* tetragonal Ba2AgTeO6 [I4/m], at 300 K: r²SCAN median phonon MFP for thermal transport 14 nm, median group speed of heat-conducting phonon modes 2.2 km s⁻¹, median phonon lifetime (heat-carrying modes) 6.0 ps
* monoclinic SnTaO3 [C2], at 600 K: r²SCAN median phonon MFP for thermal transport 8.2 nm, median group speed of heat-conducting phonon modes 2.1 km s⁻¹, median phonon lifetime (heat-carrying modes) 3.8 ps
* tetragonal LaOCl [P4/nmm], at 300 K: r²SCAN median phonon MFP for thermal transport 13 nm, median group speed of heat-conducting phonon modes 2.5 km s⁻¹, median phonon lifetime (heat-carrying modes) 6.0 ps
* W3MoTe2Se6 [P-6m2], at 300 K: r2SCAN+rVV10 median phonon MFP for thermal transport 130 nm, median group speed of heat-conducting phonon modes 2.5 km s⁻¹, median phonon lifetime (heat-carrying modes) 49 ps
* trigonal InCrTeO6 [P-31c], at 300 K: r2SCAN+U median phonon MFP for thermal transport 85 nm, median group speed of heat-conducting phonon modes 3.4 km s⁻¹, median phonon lifetime (heat-carrying modes) 24 ps
* cubic Ir3Ge7 [Im-3m], at 300 K: r²SCAN median phonon MFP for thermal transport 61 nm, median group speed of heat-conducting phonon modes 2.8 km s⁻¹, median phonon lifetime (heat-carrying modes) 16 ps
* trigonal CaSnWO6 [P-31c], at 300 K: r²SCAN median phonon MFP for thermal transport 26 nm, median group speed of heat-conducting phonon modes 2.6 km s⁻¹, median phonon lifetime (heat-carrying modes) 12 ps
* monoclinic Ge(SO4)2 [C2/c], at 300 K: r2SCAN+rVV10 median phonon MFP for thermal transport 13 nm, median group speed of heat-conducting phonon modes 2.6 km s⁻¹, median phonon lifetime (heat-carrying modes) 4.9 ps
* Cs2CoO3 [Cmce], at 300 K: r2SCAN+U median phonon MFP for thermal transport 17 nm, median group speed of heat-conducting phonon modes 1.6 km s⁻¹, median phonon lifetime (heat-carrying modes) 9.0 ps
* monoclinic SnIrS [P2_1/c], at 600 K: r²SCAN median phonon MFP for thermal transport 41 nm, median group speed of heat-conducting phonon modes 2.3 km s⁻¹, median phonon lifetime (heat-carrying modes) 16 ps
* orthorhombic Ba3NbAs3O [Pnma], at 300 K: r2SCAN+rVV10 median phonon MFP for thermal transport 23 nm, median group speed of heat-conducting phonon modes 1.7 km s⁻¹, median phonon lifetime (heat-carrying modes) 11 ps
* PtSi3P2 [P1], at 300 K: r²SCAN median phonon MFP for thermal transport 400 nm, median group speed of heat-conducting phonon modes 3.6 km s⁻¹, median phonon lifetime (heat-carrying modes) 100 ps